When the (100) surface of C15 YIr2 (outermost layer half a layer of Ir, subsurface Y) is calculated with r2SCAN, the Ir surface-atom displacement along the outward normal, referenced to the slab center is -0.20 Å.
When the (010) surface of K3CeP2S8 (P21/c) (outermost layer K, subsurface K and S) is calculated with r2SCAN+rVV10, the K surface-atom displacement along the outward normal, referenced to the slab center is -0.22 Å.